Calculations on K2InTiI6 (P1) with r2SCAN+U+rVV10 yield an E above hull of 70 meV per atom, a density ρ of 3.98 g/cm^3 and a formation energy with SOC of -1.086 eV atom⁻¹.
Calculations on Rb3PbF6 (P21/c) with r²SCAN yield an E above hull of 46 meV per atom, a crystal binding energy relative to isolated atoms of 3.72 eV atom⁻¹, a density ρ of 4.49 g/cm^3 and a formation energy with SOC of -2.650 eV atom⁻¹.
Calculations on C6H20Cl4N4 (C2/m) with r2SCAN+rVV10 yield an E above hull of 119 meV per atom, a crystal binding energy relative to isolated atoms of 3.87 eV atom⁻¹ and a density ρ of 1.57 g/cm^3.
Calculations on Rb2HfBr5F (I4mm) with r2SCAN+rVV10 yield an E above hull of 38 meV per atom, a crystal binding energy relative to isolated atoms of 4.00 eV atom⁻¹, a density ρ of 4.46 g/cm^3 and a formation energy with SOC of -2.149 eV atom⁻¹.
With r²SCAN, we obtain for SrAg2SiS4 (I222) an E above hull of 0.0 meV per atom, a crystal binding energy relative to isolated atoms of 4.02 eV atom⁻¹ and a density ρ of 4.34 g/cm^3. When SrAg2SiS4 (tetragonal, I-42m) is measured, the density is 4.379 g/cm³ (X-ray density).
Calculations on CrZrTiO6 (P42nm) with r2SCAN+U yield an E above hull of 103 meV per atom and a density ρ of 4.86 g/cm^3.
With r2SCAN+rVV10, we obtain for C10H12CoN2O6S (C2/c) an E above hull of 180 meV per atom, a crystal binding energy relative to isolated atoms of 4.85 eV atom⁻¹ and a density ρ of 1.89 g/cm^3.
Calculations on C5H10N2O5 (C2/c) with r2SCAN+rVV10 yield an E above hull of 90 meV per atom, a crystal binding energy relative to isolated atoms of 4.58 eV atom⁻¹ and a density ρ of 1.60 g/cm^3.
With r2SCAN+rVV10, we obtain for Ag2CdPdCl6 (P1) an E above hull of 55 meV per atom, a crystal binding energy relative to isolated atoms of 2.85 eV atom⁻¹ and a density ρ of 4.62 g/cm^3.
Calculations on FeCrTeO6 (P42nm) with r2SCAN+U yield an E above hull of 2 meV per atom, a density ρ of 5.76 g/cm^3 and a formation energy with SOC of -1.696 eV atom⁻¹.
Calculations on Na2AgPaCl8 (P2/m) with r2SCAN+rVV10 yield an E above hull of 60 meV per atom, a crystal binding energy relative to isolated atoms of 3.77 eV atom⁻¹, a density ρ of 3.37 g/cm^3 and a formation energy with SOC of -1.875 eV atom⁻¹.
With r2SCAN+rVV10, we obtain for W2MoTe2Se4 (P3m1) an E above hull of 66 meV per atom, a crystal binding energy relative to isolated atoms of 4.74 eV atom⁻¹, a density ρ of 8.33 g/cm^3 and a formation energy with SOC of -0.426 eV atom⁻¹.
With r2SCAN+U, we obtain for NaMgMoF6 (P-31c) an E above hull of 21 meV per atom and a density ρ of 3.61 g/cm^3.
Calculations on Fr2PaPo3 (C2/m) with r2SCAN+rVV10 yield an E above hull of 0.0 meV per atom, a density ρ of 7.45 g/cm^3 and a formation energy with SOC of -0.883 eV atom⁻¹.
With r²SCAN, we obtain for Fr2NaScF6 (Fm-3m) an E above hull of 0.0 meV per atom, a density ρ of 5.80 g/cm^3 and a formation energy with SOC of -3.534 eV atom⁻¹.
With r2SCAN+rVV10, we obtain for C14H17N3O2 (C2) an E above hull of 228 meV per atom, a crystal binding energy relative to isolated atoms of 4.77 eV atom⁻¹ and a density ρ of 1.33 g/cm^3.